First-principles data

- orthorhombic Na2PdSe2 [Cmc2_1]: HSE06+D3 cell volume V (Z = 4) 415.4 Å³
- orthorhombic In3AlPAs3 [Pmm2]: LDA cell volume V 201.9 Å³, number of atoms in the cell 8